First-principles data

1. Ir3Zn2Si [Cmmm], (001) surface: r²SCAN work function φ 4.10 eV
2. B2 Pd5 (001) [C2/c], terminated by B (out of PdB) over Pd (out of PdB) and Pd: r²SCAN work function φ 4.40 eV
3. N1 Sc2 (101̄7) [R3̄m]: PBEsol work function φ 3.08 eV
4. N7 O1 Ti8 (311) [Fm3̄m], terminated by Ti (out of 3 Ti) over Ti: r²SCAN work function φ 3.56 eV
5. HfTi2Te6 [P-31m], (0001) surface, ending in 3 Te over HfTi2: r2SCAN+rVV10 work function φ 5.01 eV
6. La1 Mg1 Pt1 (112̄0) [P6̄2m], terminated by a half-occupied layer of Mg over 2 Mg: r²SCAN work function φ 3.32 eV
7. In1 La1 Pt1 (0001) [P6̄2m], terminated by Pt₂In₃ over La₃Pt: r²SCAN work function φ 4.12 eV
8. Pd8In2Se [P4/mmm], (101) surface, ending in Pd over Pd: r²SCAN work function φ 4.54 eV
9. Al1 Co4 Mn3 (101) [I4/mmm], terminated by Co over Al: r²SCAN work function φ 4.39 eV
10. Bi5 La8 Sn1 (110) [I4̄], terminated by a half-occupied layer of Bi over La: r2SCAN+rVV10 work function φ 3.33 eV
11. Ge6 Nb1 Ti2, (001) surface slab, ~14 Å thick ({0001} of the parent hexagonal lattice), outermost Ti replaced by Zr: HISS work function φ 3.54 eV
12. Ir1 Ni1 Sc1 Ti1 (110) [F4̄3m], film thickness 4.4 Å: r²SCAN work function φ 3.64 eV
13. B19 VPt [Pmma], (001) surface, 14.2 Å film: HSE06 work function φ 4.87 eV
14. Co3 Ga2 Sn2 (103) [Immm]: r²SCAN work function φ 4.26 eV
15. N3 Pt1 W2 (112̄0) [P6̄m2]: r²SCAN work function φ 4.59 eV
16. Al3 Mo2 V2 (0001) [R3̄m], film thickness 18.4 Å: r²SCAN work function φ 4.39 eV
17. LaAl2Ge2 [P-3m1], (0001) surface: r²SCAN work function φ 4.26 eV
18. Co2 Ga9 Y3 (011) [Immm]: r²SCAN work function φ 4.18 eV
19. neodymium diantimonide (101) [Cmce]: r2SCAN+rVV10 work function φ 4.23 eV
20. aluminium (110) [Fm3̄m]: r2SCAN+rVV10 work function φ 4.07 eV; vs measured: work function 4.17 eV (single crystal, (110) face, photoelectric threshold)
21. Au4 Cd2 Ce1 (110) [I4/mmm], terminated by CeAu₂ over Au: r²SCAN work function φ 3.69 eV
22. Ca1 P1 Ru1 (101) [P4/nmm], film thickness 10.4 Å: HSE12 (remark: doubtful: the cells may differ in a second way, such as a distortion that only some of them made, so their differences needn't come from the stated change) work function φ 3.36 eV
23. CuGe2As3 [Cc], (010) surface, 17.8 Å film: r²SCAN work function φ 4.74 eV
24. Hf1 Mo2 N4 Ti1 (010) [C2/m], film thickness 5.8 Å: r²SCAN work function φ 2.99 eV
25. Ru2 Si2 Th1 (105) [I4/mmm]: r²SCAN work function φ 3.63 eV
26. NbMn2 [I4/mmm], (114) surface: r2SCAN+rVV10 work function φ 3.77 eV
27. Ta3Ge [I-4], (101) surface, ending in Ta over Ta and Ta: r²SCAN work function φ 3.78 eV
28. Dy4 Mg1 Rh1 (100) [F4̄3m], terminated by 2 Rh over 2 Dy: r²SCAN work function φ 3.36 eV
29. Sc3Te2S2 [C2/m], (010) surface, 9.4 Å film: r2SCAN+SOC work function φ 4.01 eV
30. Sr2ScIrO6 [C2/m], (20-1) surface, ending in half a plane of Sc over 2 O: r²SCAN work function φ 2.28 eV
31. Fe5 Pb1 Y12 (001) [Immm]: LDA work function φ 3.13 eV
32. Sr2Ag2Sn [C2/c], (001) surface, ending in 2 Ag over Sr: r²SCAN work function φ 3.66 eV